DFT results

r2SCAN meta-GGA predicts that AgGaSeS (Cc) has an EFG V<sub>zz</sub> (Se) of -19.4 ×10²¹ V/m², an electric field gradient asymmetry η at the selenium nucleus of 0.77, an EFG V<sub>zz</sub> (S) of -7.98 ×10²¹ V/m², an electric field gradient asymmetry η at the sulfur nucleus of 0.89, a size of the S NMR quadrupolar coupling C<sub>Q</sub> of 13.4 MHz and a frequency of the uppermost S NQR line of 7.52 MHz.
r2SCAN meta-GGA predicts that CoPt5 (C2/m) has a cobalt 3d density of states at the Fermi energy per eV per cobalt atom of 1.19 and a platinum 5d density of states at the Fermi energy per eV per platinum atom of 0.90.
HSE06 hybrid DFT predicts that Pd6In3Hf2Ga (Cmmm) has an atomic volume of 17.4 Å³/atom.
r2SCAN+rVV10 predicts that monoclinic Rb<sub>2</sub>Nb<sub>2</sub>P<sub>2</sub>S<sub>11</sub> (P2<sub>1</sub>/m) has a d<sub>NN</sub>(P–S) of 1.98 Å, a closest S–S contact distance of 2.00 Å, a d<sub>NN</sub>(Nb–S) of 2.35 Å and a d<sub>NN</sub>(Rb–S) of 3.26 Å.
r2SCAN meta-GGA predicts that KVOF4 (P21/c) has a density-of-states mass of conduction electrons of 45 mₑ, a N<sub>C</sub> (300 K) of 7.7e+21 cm⁻³, a CB1–CB2 separation of 0.00 eV, a valence-band hole effective mass of 11 mₑ, a density of states effective mass of holes of 14 mₑ and a VB effective density of states at 300 K of 1.3e+21 cm⁻³.
r2SCAN meta-GGA gives monoclinic Sr<sub>5</sub>Ge<sub>5</sub>Si<sub>2</sub> (C2/m) an intraband plasma frequency of 2.86 eV, an RMS Fermi velocity of 5.27 ×10⁵ m/s, a bulk resistivity × electron mean free path of 33.9 ×10⁻¹⁶ Ω m², a smallest intraband plasma frequency of 1.29 eV, a maximum plasma energy ħω_p of 4.44 eV and a ρλ along the most favorable axis of 15.1 ×10⁻¹⁶ Ω m².
r2SCAN meta-GGA predicts that YbMgGe (Pnma) has an EFG V<sub>zz</sub> (Mg) of 0.53 ×10²¹ V/m², an electric field gradient asymmetry η at the magnesium nucleus of 0.45, a size of the Mg NMR quadrupolar coupling C<sub>Q</sub> of 2.53 MHz, a frequency of the uppermost Mg NQR line of 0.733 MHz, an EFG V<sub>zz</sub> (Ge) of 6.51 ×10²¹ V/m² and an electric field gradient asymmetry η at the germanium nucleus of 0.17.
r2SCAN meta-GGA gives orthorhombic W<sub>2</sub>Rh<sub>5</sub>Pt (Amm2) an optical reflectivity R at 450 nm of 67 %, an optical reflectivity R at 550 nm of 63 %, an optical reflectivity R at 633 nm of 62 % and an optical reflectivity R at 650 nm of 62 %.
r2SCAN meta-GGA gives a tetragonal CaAg<sub>2</sub>Si<sub>2</sub>(1 0 1) slab (I4/mmm) a WF of 2.81 eV.
r2SCAN with HSE06's shift gives amorphous Nb38Ti28W18Zr16 oxide (remark: a learned potential made the glass) a theoretical optical band gap E<sub>g</sub> from the Tauc plot of 4.024 eV and an index of refraction (n) for 633 nm light of 2.188.
r2SCAN+rVV10 gives trigonal CdBi<sub>2</sub> (P-3m1) an atomic volume of 30.5 Å³/atom.
r2SCAN meta-GGA predicts that Sc4Mg2Zr (Cmmm) has a density of states at the Fermi level of 0.94 per eV per atom.
r2SCAN+rVV10 predicts that trigonal CsY<sub>21</sub>Ni<sub>14</sub>Si<sub>14</sub>Cl<sub>14</sub> (P-3) has a bulk elastic modulus of 24 GPa.
r2SCAN+rVV10 gives hexagonal La<sub>6</sub>MnSb<sub>2</sub> (P-62m) a shear modulus of 22.8 GPa, an elastic modulus of 57.9 GPa, a Poisson's ratio ν of 0.27, a mass per unit volume of 6.39 g/cm^3, a bulk modulus under hydrostatic loading of 42.3 GPa and a universal anisotropy index A^U of 0.19.
r2SCAN+U predicts that orthorhombic FeGaO<sub>3</sub> (Pna2<sub>1</sub>) has a formation energy of -1.93 eV per atom.
r2SCAN+rVV10 gives tetragonal Ba<sub>2</sub>InO<sub>3</sub>Cl (P4/nmm) a mass per unit volume of 5.90 g/cm^3, a formation energy ΔE<sub>cp</sub> relative to the most competing phases of -31 meV atom⁻¹ and a cohesion energy of 5.08 eV per atom.